[r2SCAN meta-GGA] Ir3Mg2Nb (Cmmm), Ir-193 Moessbauer spectrometry: mean isomer shift δ with respect to metallic iridium = 0.37 mm/s
[r2SCAN meta-GGA] La6Ir3Ga (P21/m), 193Ir Mössbauer spectrum: mean isomer shift δ with respect to metallic iridium = 3.50 mm/s